Compound & Space group & Method & Result \\
\hline
Ba3Ga2O6 & I4/mmm & DFT (LDA) & volume of the unit cell (22 atoms) 323.0 Å³ \\
chromium diboride & P63/mmc & MACE-MPA-0 (machine-learned potential) & unit cell volume 94.05 Å³; number of formula units Z 4; volume per atom 7.838 Å³ \\
InBaF5 & P21/c & DFT-r2SCAN & unit cell volume (Z = 8) 908.9 Å³; volume per atom 16.23 Å³ \\
GeBi2S2Te2 & R3m & rev-vdW-DF2 & unit cell volume (hexagonal axes) 578.1 Å³; number of atoms in the cell 21; volume per atom 27.53 Å³ \\